Simulation summary

[r2SCAN] ThMn4Al8 (space group I4/mmm): unit cell volume = 415.5 Å³, number of atoms in the cell = 26, volume per atom = 15.98 Å³
[PET-MAD-S 1.6+D3(BJ) (machine-learned potential)] monoclinic Bi8S5SeTe6 (space group Pm): unit cell volume (20 atoms) = 603.6 Å³, volume per atom = 30.18 Å³
[PET-OMat-S (machine-learned potential)] orthorhombic Co2FePt (space group Pmmm): unit cell volume = 49.45 Å³, number of formula units Z = 1
[r2SCAN] CsRbTe2 (space group P-6m2): unit cell volume (4 atoms) = 206.9 Å³
[SevenNet-l3i5 (machine-learned potential)] tetragonal Au2MgZn (space group P4/mmm): unit cell volume = 68.85 Å³, number of formula units Z = 1
[r2SCAN+rVV10] orthorhombic Hf2N2S (space group Immm): unit cell volume = 164.4 Å³, number of formula units Z = 2
[PET-MAD-S 1.6+D3(BJ) (machine-learned potential)] trigonal Ga5InN6 (space group P31m): unit cell volume (12 atoms) = 142.6 Å³
[r2SCAN+rVV10] orthorhombic Bi3O7Pt (space group C2221): unit cell volume (Z = 4) = 615.6 Å³
[PBEsol] cubic Bi3In4Sb (space group P-43m): unit cell volume = 296.8 Å³, number of formula units Z = 1
[HSE06] monoclinic Na2Ni3 (space group C2/m) (remark: doubtful): unit cell volume (10 atoms) = 179.4 Å³, volume per atom = 17.94 Å³
[PBE] Ca3SiO (space group Pm-3m): unit cell volume = 104.9 Å³, number of formula units Z = 1
[r2SCAN+rVV10] monoclinic B2La5N4O2 (space group C2/m): unit cell volume (26 atoms) = 391.8 Å³
[rev-vdW-DF2] rhombohedral Bi2MnTe4 (space group R-3m): unit cell volume (hexagonal axes) = 662.5 Å³, number of atoms in the cell = 21, volume per atom = 31.55 Å³
[GFN1-xTB (tight binding)] InGa2N3 (space group I-4m2): unit cell volume (Z = 2) = 170.2 Å³
[PET-OMAD-S (machine-learned potential)] cubic CuScZn2 (space group Fm-3m): unit cell volume = 234.2 Å³, number of formula units Z = 4, volume per atom = 14.64 Å³
[MACE-MPA-0 (machine-learned potential)] rhombohedral CoNiO2 (space group R-3m): unit cell volume (hexagonal axes, 12 atoms) = 125.7 Å³, volume per atom = 10.47 Å³
[r2SCAN] NaBaGdWO6 (space group F-43m): unit cell volume = 585.6 Å³, number of formula units Z = 4
[PBE] hexagonal Ir3LaZn2 (space group P6/mmm): unit cell volume (Z = 1) = 106.7 Å³
[PBEsol] TaFe2 (space group P63/mmc): unit cell volume (Z = 4) = 147.8 Å³
[PBEsol] ScZr5 (space group P-62m): unit cell volume (6 atoms) = 135.1 Å³, volume per atom = 22.51 Å³
[r2SCAN] Zn3In5 (space group P-1): unit cell volume = 364.6 Å³, number of formula units Z = 2, volume per atom = 22.79 Å³
[r2SCAN] tetragonal LuSSi (space group P4/nmm): unit cell volume (6 atoms) = 113.4 Å³
[rev-vdW-DF2] Pb5C3Ge2 (space group P3m1): unit cell volume = 234.3 Å³, number of formula units Z = 1
[r2SCAN] tetragonal Al4Ca2Pd3Pt (space group P-4m2): unit cell volume (Z = 1) = 188.4 Å³